Simulation summary

| Crystal | Symmetry | Method | Result |
|---|---|---|---|
| strontium gold aluminum silicide (SrAuAl$_2$Si) | I4mm | DFT-PBE | conventional cell volume (10 atoms) 206.2 Å³ |
| NiCuSn8 | C222 | PET-OMat-S (machine-learned potential) | unit cell volume (20 atoms) 482.8 Å³; volume per atom 24.14 Å³ |